First-principles data

## CClN in R3m
LDA results
hole effective mass (harmonic mean over directions): 1.482 m_e
Voigt–Reuss–Hill shear modulus: 7.23 GPa
polycrystalline Young's modulus (Hill): 18.75 GPa
c11: 18.15 GPa
c12: 8.12 GPa

## AgCdAlTe3 in Cm, +0.8% biaxial strain in the (001) plane
MS0 results
remark: doubtful
hole effective mass (harmonic mean over directions): 0.648 m_e

## rhombohedral As2S2Se in R-3m, rhombohedral, biaxially strained by +1.5% in the (0001) plane
LDA results
hole effective mass (harmonic mean over directions): 0.563 m_e

## tetragonal Cd2RbCsP2 in P4mm, tetragonal
LDA results
hole effective mass (harmonic mean over directions): 0.418 m_e